Calculated properties

Crystal; Symmetry; Method; Remark; Result
CaRuSb₂; P4/nmm, No. 129; r²SCAN; -; "volume of the unit cell 195.0 Å³; number of formula units Z 2; volume per atom 24.37 Å³"
InNbO₆Sr₂; Fm3̄m, No. 225; MACE-MPA-0+D3(BJ) (machine-learned potential); -; unit cell volume (40 atoms) 558.4 Å³
LiAuF6; R-3; r2SCAN+rVV10; -; conventional cell volume (hexagonal axes, Z = 3) 278.4 Å³
AuIn₂O₆Sc; P1̄, No. 2; r²SCAN; -; "unit cell volume 121.1 Å³; number of formula units Z 1; volume per atom 12.11 Å³"
Cs₄Fe₂S₅; Cm, No. 8; PET-OMat-S (machine-learned potential); not the ground state; "unit-cell volume 891.4 Å³; number of atoms in the cell 22"
Mg3MoO6; R-3; r2SCAN+rVV10; -; "cell volume (hexagonal axes, Z = 6) 641.4 Å³; volume per atom 10.69 Å³"
CaO₃Rh; I4/m, No. 87; r²SCAN; -; "volume of the unit cell 462.0 Å³; number of atoms in the cell 40"
B2 AlRu; Pm3̄m, No. 221; r2SCAN, at 300 K with vibrations; -; volume of the unit cell (Z = 1) 26.76 Å³
Al; P6/mmm; SCAN+rVV10; -; "unit cell volume 50.68 Å³; number of atoms in the cell 3; volume per atom 16.89 Å³"
O₂Se; P4₂/mnm, No. 136; GGA-PBE; -; unit cell volume (6 atoms) 72.84 Å³
cubic Br₃CsGe; Pm3̄m, No. 221; SCAN; -; "unit cell volume 167.8 Å³; number of atoms in the cell 5"
AlAsSe; P2₁/m, No. 11; HSE06+D3; -; "unit cell volume (6 atoms) 161.4 Å³; volume per atom 26.90 Å³"
AlAu₂Pd; Fmmm, No. 69; r²SCAN; -; "volume of the conventional unit cell (32 atoms) 513.0 Å³; volume per atom 16.03 Å³"
CGe₃PbSi₃; Pmm2, No. 25; GGA-PBE; -; "cell volume V 162.2 Å³; number of formula units Z 1"
Co₄Ir₂MoTa; Amm2, No. 38; GGA-PBEsol; -; conventional cell volume (Z = 2) 200.3 Å³
LaAgSb2; P4/nmm; PET-OMat-S (machine-learned potential); -; "volume of the unit cell 214.6 Å³; number of atoms in the cell 8; volume per atom 26.82 Å³"
TiVZr₂; Fm3̄m, No. 225; r²SCAN; -; unit cell volume (Z = 4) 322.1 Å³
MgPo; Fm3̄m, No. 225; r²SCAN; -; unit cell volume (8 atoms) 231.0 Å³
S₅SeW₃; P3m1, No. 156; optPBE-vdW; -; "cell volume V 174.1 Å³; number of atoms in the cell 9"
Ba₂O₆TiZr; Fm3̄m, No. 225; SevenNet-l3i5 (machine-learned potential); -; unit cell volume (40 atoms) 568.0 Å³
C₁₀H₁₂N₄O₅Te; P1, No. 1; HSE06+D3; -; "unit cell volume (32 atoms) 308.0 Å³; volume per atom 9.625 Å³"
Ar₂P₂S₅; I4̄, No. 82; r2SCAN+rVV10; -; unit cell volume (36 atoms) 1040 Å³
FeMoPPb; Pm, No. 6; vdW-DF-C09; -; "conventional cell volume 130.3 Å³; number of formula units Z 2"
Nb4MnRu; Amm2; MACE-MPA-0 (machine-learned potential); -; "unit-cell volume 195.0 Å³; number of formula units Z 2; volume per atom 16.25 Å³"